## GaCu2Sr (space group R-3m)
r2SCAN meta-GGA results
remark: metallic, and in good metals electrons carry most of the heat
carrier thermal conductivity at 300 K according to the Wiedemann–Franz law: 51 W/(m K)
ratio of bulk to shear moduli (K/G): 2.13
longitudinal acoustic velocity: 4.16 km s⁻¹
speed of sound (transverse waves): 2.23 km s⁻¹
v_m: 2.49 km s⁻¹
Debye temp.: 270 K
minimum lattice contribution to the thermal conductivity: 0.64 W/(m K)